First-principles data

| formula | case | method | minimum optical phonon frequency ω_min at the Γ point (imaginary modes negative) [1/cm] |
|---|---|---|---|
| hexagonal lithium iodate | (0001) biaxial strain, ε∥ = +1.6%, ε⊥ = 0 | r²SCAN | 81.31 |